DFT results

Al2CeGe2 [#164] was studied in r2SCAN meta-GGA, where its quadrupole coupling size (Ge) equals 11.1 MHz and its highest NQR line (Ge) equals 1.84 MHz. Ga3NbV2 [#65] was studied in r2SCAN meta-GGA, where its quadrupole coupling size (V) equals 4.66 MHz and its highest NQR line (V) equals 0.989 MHz. Within r2SCAN meta-GGA, CsF6Nb [#148] is found to have a quadrupole coupling size (Nb) of 13.3 MHz, a highest NQR line (Nb) of 2.22 MHz, a field gradient Vzz (F) of 3.34 ×10²¹ V/m² and a field gradient's asymmetry (F) of 0.24. Within r²SCAN+rVV10, MnScSn2Te5 [#36] is found to have a quadrupole coupling size (Sc) of 8.86 MHz and a highest NQR line (Sc) of 1.89 MHz.